Compound; Symmetry; Theory; Remark; Result
LiHg2PS4; Pmn2_1; r2SCAN; -; unit cell volume (Z = 2) 370.1 Å³
Ba2Y2S5; C2/m; PBE; -; "unit cell volume 531.0 Å³; number of formula units Z 2; volume per atom 29.50 Å³"
Ca2PbP2; P-4m2; MACE-MPA-0 (machine-learned potential); -; unit cell volume (5 atoms) 134.7 Å³
cubic Na3PS4; -; r2SCAN+rVV10; -; "unit cell volume 331.0 Å³; number of formula units Z 2"
Ba2InP2; Cmc21; r2SCAN; -; "unit cell volume (Z = 4) 648.4 Å³; volume per atom 32.42 Å³"
Zr2NiS4; Cm; GFN1-xTB (tight binding); doubtful: it relaxed to a cell whose proportions differ from the given one's by over 8%; "unit cell volume 287.1 Å³; number of formula units Z 2"
rock-salt BeSe; -; PBEsol; -; "unit cell volume 115.8 Å³; number of formula units Z 4; volume per atom 14.48 Å³"
CH3NCl5; P-3m1; r2SCAN+D4; -; unit cell volume (Z = 2) 422.4 Å³
BaCaGe4Se10; P1; SevenNet-l3i5 (machine-learned potential); -; unit cell volume (16 atoms) 462.1 Å³
CrCoP; Pnma; PET-OMat-S (machine-learned potential); -; "unit cell volume 134.0 Å³; number of atoms in the cell 12"
Pd2HfIn; Fm-3m; r2SCAN+D3; -; "unit cell volume (16 atoms) 276.2 Å³; volume per atom 17.26 Å³"
Ca3Al2Si3O12; Ia-3d; r2SCAN; -; "unit cell volume 1662 Å³; number of formula units Z 8"
BaNi2Ga5; Immm; vdW-DF-cx; -; "unit cell volume 289.0 Å³; number of atoms in the cell 16"
In2SeS; Cm; r2SCAN+rVV10; -; "unit cell volume 447.6 Å³; number of formula units Z 4"
MgCr3Te6; P-31m; r2SCAN; -; "unit cell volume 254.8 Å³; number of atoms in the cell 10"
V2Ni3Pd; Pmm2; r2SCAN; -; "unit cell volume 71.52 Å³; number of atoms in the cell 6"
BaPd2P2; P4/mmm; r2SCAN; -; unit cell volume (Z = 1) 104.7 Å³
Zr4Ta2Mn7; R-3m; r2SCAN; -; "unit cell volume (hexagonal axes, 39 atoms) 656.4 Å³; volume per atom 16.83 Å³"
Ta2Se; P4/nmm; r2SCAN; -; unit cell volume (Z = 2) 117.1 Å³
Mg2Ga; P-62c; r2SCAN; -; "unit cell volume (18 atoms) 353.9 Å³; volume per atom 19.66 Å³"
RbBi2; Fd-3m; HSE06+D3; -; "unit cell volume 829.0 Å³; number of atoms in the cell 24"
RbTaF6; Fm-3m; r2SCAN; -; "unit cell volume 841.0 Å³; number of formula units Z 4; volume per atom 26.28 Å³"
CaB2O4; Aea2; r2SCAN; -; "unit cell volume 307.2 Å³; number of atoms in the cell 28"
Ca3Mg4Si4; I4/mmm; r2SCAN; -; unit cell volume (Z = 2) 493.5 Å³
Heusler Ru2TaGa; Fm-3m; PBEsol; -; "unit cell volume 229.9 Å³; number of atoms in the cell 16; volume per atom 14.37 Å³"
GdNi4In; F-43m; r2SCAN; -; unit cell volume (Z = 4) 344.6 Å³
CaO3; Aea2; r2SCAN; -; unit cell volume (Z = 4) 194.2 Å³
Cs2N3I; P4/mbm; PBEsol; -; unit cell volume (Z = 2) 349.8 Å³
MgHg2Se3; Imm2; r2SCANh; -; "unit cell volume (Z = 2) 338.0 Å³; volume per atom 28.17 Å³"
BaCu2GeSe4; I222; r2SCAN+rVV10; -; "unit cell volume (Z = 2) 405.6 Å³; volume per atom 25.35 Å³"
ScInN2; P3m1; PBEsol; -; "unit cell volume 59.12 Å³; number of formula units Z 1"
Ca(BF4)2; P4/nnc; r2SCAN; -; unit cell volume (Z = 2) 299.9 Å³